Calculated properties

- wurtz-stannite Cu2CdSiS4, electrons: HSE06 with spin–orbit coupling largest ratio of power factor to scattering time at 900 K with a thermopower of at least 100 μV/K in magnitude 9.9 ×10¹⁰ W/(m K² s)
- FeIr3 (space group #221): DFT-PBEsol resistivity at 300 K with current parallel to a 18 uOhm cm, electrical resistivity along the c axis at 300 K 26 uOhm cm
- Zr6MoWN12 (space group Cm): DFT-HSE06 calculated min. direct gap 2.841 eV
- MnSTe (space group P-6m2): PET-OMat-S (machine-learned potential) (remark: not the ground state; doubtful: it includes the strain energy of another functional's geometry) ΔH_f -0.23 eV per atom
- RbNaMoS4 (space group P21/m): r2SCAN+rVV10 electric field gradient V_zz at Rb -1.90 ×10²¹ V/m², rubidium electric field gradient (EFG) asymmetry parameter 0.72, modulus of the rubidium nuclear quadrupole coupling e²Qq/h 6.13 MHz, highest Rb NQR frequency 3.32 MHz, electric field gradient V_zz at Na 0.50 ×10²¹ V/m², sodium electric field gradient (EFG) asymmetry parameter 0.46
- Ca2NbN3 (space group C2/c), -1% biaxial strain in the (010) plane: DFT-r2SCAN d_max from Nb to its first coordination shell 2.014 angstrom, lattice strain perpendicular to the (010) planes 0.635 %
- NiIn2SnTe (space group #123): r2SCAN+rVV10 mean energy of the filled tellurium 5p states measured from the Fermi level -2.00 eV
- Cs3KF4 (space group #65): DFT-r2SCAN calculated bandgap 6.04 eV
- Pd6Ag2Au (space group #69): DFT-r2SCAN free-carrier plasma frequency 5.25 eV, √⟨v_F²⟩ 4.28 ×10⁵ m/s, ρλ 9.57 ×10⁻¹⁶ Ω m², smallest principal plasma frequency 4.85 eV, largest principal value of ω_p 5.57 eV, ρλ along the most favorable axis 8.40 ×10⁻¹⁶ Ω m²
- HfPt4Zn2In (space group P4/mmm): DFT-r2SCAN spectral position of the reflectivity minimum 630 nm, R at the reflectance dip 48 %
- Au2InSnBi (space group C2/m): r2SCAN+rVV10 ΔH_f -0.09 eV per atom
- Hf3ZrAu2 (space group #99): DFT-r2SCAN spectral position of the reflectivity minimum 480 nm, R at the reflectance dip 50 %
- C14H18Fe (space group #2): r2SCAN+rVV10 local magnetic moment on Fe 1.09 μB
- AcCoO3 (space group #72): r2SCAN+U largest atomic magnetic moment 2.88 μB, spontaneous magnetization 0.00 T, energy gain of the FM state over the most stable alternative spin configuration -1.3 meV per magnetic atom
- CaCu4Si2 (space group #65): DFT-r2SCAN maximum ρλ over the transport axes 11.2 ×10⁻¹⁶ Ω m²
- TcP3 (space group #62): r2SCAN with spin–orbit coupling (remark: The undoped crystal's own electrons and holes change the coefficient by 10 μV/K or more up to 10¹⁹ per cm³ at 600 K and up to 10²⁰ at 900 K, and the second set's often at heavier doping and lower temperature too. Those values, of which some even have their sign reversed, hang on the gap, and on giving electrons and holes the same relaxation time. r2SCAN usually makes a gap too narrow. HSE06 gives these bands a gap of 0.90 eV) ratio of c-axis electrical conductivity to relaxation time at 300 K without doping 0.00030 ×10¹⁸ per Ω m s, ratio of c-axis electrical conductivity to relaxation time at 600 K without doping 0.093 ×10¹⁸ per Ω m s, ratio of c-axis electrical conductivity to relaxation time at 900 K without doping 0.80 ×10¹⁸ per Ω m s
- SiO2(001) (P4_12_12) on monoclinic PrNbO4(110): r2SCAN+rVV10 shortest interatomic distance across the interface 1.66 angstrom
- Co6AlSi (space group #123): r2SCAN with spin–orbit coupling net spin magnetization 1.20 T
- HfO2(010) (Pbca) on top of trigonal Ge2Sb2Te5(0001): r2SCAN+rVV10 with HSE06 band edges valence band discontinuity ΔE_v (positive if higher in the film) -3.45 eV, conduction band discontinuity ΔE_c (positive if higher in the film) 2.23 eV
- Zn2MnN3 (space group #36): DFT-r2SCAN hole effective mass along c 1.4 m0, hole effective mass along the b axis 2.2 m0, m_h* along a 4.8 m0
- AgCNSe (space group Pnnm), -2.4% biaxial strain in the (010) plane: DFT-PBEsol m_e* 0.50 m0
- Ba3P2Te6 (space group #167): DFT-r2SCAN calculated bandgap 0.42 eV
- Ho2ReB6 (space group Pbam): DFT-r2SCAN interband ε_2 at 3 eV 13, interband ε_2 at 5 eV 10
- Ti4CrPd3 (space group #123): DFT-r2SCAN ΔH_f -0.41 eV per atom
- FeTi(PO4)2 (space group P21/m): r2SCAN+U and HSE06 highest polar longitudinal optical phonon frequency 1299 cm⁻¹
- BaZnGeSe4 (space group #40): r2SCAN+rVV10 high-frequency edge of the phonon DOS 305 cm⁻¹, ω_LO,max at Γ 305 cm⁻¹, ⟨ω_ph⟩ 140 cm⁻¹, Θ_D from the first moment of the phonon DOS 269 K, width of the largest phonon bandgap 30 cm⁻¹, E_ZPE 26.1 meV per atom
- Zr3O (space group #155), (0001) slab, O termination above 3 Zr and, on the other side, 3 Zr termination above O: DFT-r2SCAN mean surface excess energy per unit area 1.90 J/m^2, isotropic part of the mean tensile surface stress 0.6 N/m
- Ge3As2Te6 (space group #160), holes: HSE06 with spin–orbit coupling Seebeck coefficient at 600 K and a carrier concentration of 1e+18 cm⁻³ 40 μV K⁻¹, Seebeck coefficient at 600 K and a carrier concentration of 1e+19 cm⁻³ 42 μV K⁻¹, Seebeck coefficient at 600 K and a carrier concentration of 1e+20 cm⁻³ 51 μV K⁻¹
- Pb5ZrTi4O15 (space group #35), oxygen monovacancy, 2b site (0, 0.5, 0.89): DD-RSH-CAM (remark: further charges may be stable) ε(+2/+1) − E_v 2.94 eV, E_c − ε(+2/+1) 0.98 eV, ε(+1/0) − E_v 3.19 eV, E_c − ε(+1/0) 0.73 eV
- CdAl4As4S (space group #160): Boltzmann equation in r2SCAN off-diagonal fraction κ_OD/κ_L at 300 K (BTE, r2SCAN) 0.47 %, κ_L,max/κ_L,min at 300 K (r2SCAN, BTE) 2.94, minimum over directions of the lattice thermal conductivity κ_l at 300 K from r2SCAN Boltzmann transport 8.72 W/(m K), mean relative phonon linewidth at 300 K (BTE, r2SCAN) 0.53 %, average κ_L at 300 K (BTE, r2SCAN) 20.01 W/(m K), average lattice thermal conductivity at 300 K for a grain size of 20 nm (r2SCAN) 4.38 W/(m K)
- Mn2FePt5 (space group Cmmm): DFT-r2SCAN calculated bandgap 0.00 eV
- Be3Al2C3 (space group #166): DFT-r2SCAN magnetic moment per atom 0.00 μB/atom